Computed values

| Formula | Space group | Theory | Result |
|---|---|---|---|
| Sc2Rh5SiB2 | P4/mbm | r2SCAN | unit cell volume (20 atoms) 257.4 Å³ |
| wurtz-kesterite copper zinc silicon sulfide | - | r2SCAN | unit cell volume (Z = 2) 286.8 Å³ |
| ZnInHfN3 | P63mc | r2SCAN | unit cell volume 158.6 Å³; number of atoms in the cell 12 |
| TaW4Ru3 | P4/mmm | revTPSS | unit cell volume 120.2 Å³; number of formula units Z 1 |
| TiMo | Fd-3m | PBE | unit cell volume (16 atoms) 256.2 Å³; volume per atom 16.01 Å³ |
| CsNaInBi | R3m | HSE06 | unit cell volume (hexagonal axes) 509.9 Å³; number of formula units Z 3 |
| HfSSe | P2/m | PBE+D3(BJ) | unit cell volume 137.6 Å³; number of formula units Z 2 |
| SnSi3C2Ge2 | Cm | GFN1-xTB (tight binding) | unit cell volume (16 atoms) 256.2 Å³ |
| Re2O3NF2 | Pmmm | r²SCAN+rVV10 | unit cell volume 111.9 Å³; number of formula units Z 1; volume per atom 13.99 Å³ |
| LuAP (LuAlO3) | Pnma | r2SCAN | unit cell volume (Z = 4) 199.0 Å³ |
| HfWO5 | Amm2 | r2SCAN | unit cell volume 197.3 Å³; number of atoms in the cell 14; volume per atom 14.09 Å³ |
| CuNi2AgAl4 | P4/mmm | LDA | unit cell volume 101.2 Å³; number of atoms in the cell 8; volume per atom 12.65 Å³ |
| Al3NAs2 | I-4m2 | PBE+D3(BJ) | unit cell volume (Z = 2) 214.5 Å³ |
| Fr2LuInI6 | Fm-3m | HSE06 | unit cell volume 2033 Å³; number of atoms in the cell 40 |
| DyNiSi | Pnma | PBE | unit cell volume (12 atoms) 204.0 Å³ |
| Cs3AlGa2Bi3H3 | R3 | r2SCAN | unit cell volume (hexagonal axes, Z = 3) 1088 Å³ |
| W2P3 | C2/m | r2SCAN | unit cell volume (20 atoms) 311.2 Å³ |
| B2 ScCu | Pm-3m | r2SCAN | unit cell volume (2 atoms) 33.94 Å³ |
| Tl3PuCl6 | P21/c | r²SCAN+rVV10 | unit cell volume (20 atoms) 625.2 Å³; volume per atom 31.26 Å³ |
| CuAl3 | P-3m1 | EAM (force field) | unit cell volume (4 atoms) 58.67 Å³; volume per atom 14.67 Å³ |
| SrCF | C2/m | SevenNet-0+D3(BJ) (machine-learned potential) | unit cell volume 214.4 Å³; number of atoms in the cell 12 |
| Y3C12P2 | R-3m | r²SCAN+rVV10 | unit cell volume (hexagonal axes, Z = 3) 642.1 Å³ |
| CoBe4 | I4/m | r2SCAN | unit cell volume (10 atoms) 81.30 Å³ |
| Ag2GaAsSe4 | I-4 | PET-OMat-S+D3(BJ) (machine-learned potential) | unit cell volume 418.1 Å³; number of formula units Z 2; volume per atom 26.13 Å³ |
| In3AlP3Bi | Cm | PBEsol | unit cell volume 425.5 Å³; number of atoms in the cell 16 |
| Ni3Ti-type TiPd3 | - | RPBE | unit cell volume 248.0 Å³; number of atoms in the cell 16 |
| Sc3Zn4Si2 | P-62m | PET-MAD-S 1.6 (machine-learned potential) | unit cell volume 147.5 Å³; number of formula units Z 1 |
| ordered Cd0.25Zn0.75S | P3m1 | Stillinger-Weber (force field) | unit cell volume 167.7 Å³; number of atoms in the cell 8 |
| AuAsS | Pnma | PBE | unit cell volume (Z = 4) 284.6 Å³ |
| SrPtCu | P-6m2 | PBEsol | unit cell volume 65.31 Å³; number of atoms in the cell 3 |
| Sb2SiS5 | P21/c | r²SCAN+rVV10 | unit cell volume 862.7 Å³; number of formula units Z 4 |
| NaLiV4O8 | P-1 | PBE+U | unit cell volume (28 atoms) 318.9 Å³; volume per atom 11.39 Å³ |